First-principles data

With r²SCAN+rVV10 with HSE06 band edges, we obtain for CaNb$_2$O$_4$(010) [Pbcm] with a SrAg$_5$(0001) [P6/mmm] overlayer (remark: this method failed a lab check: a barrier's change between two metals on one substrate) an n-type SBH of 2.07 eV and a p-type SBH of 0.0209 eV.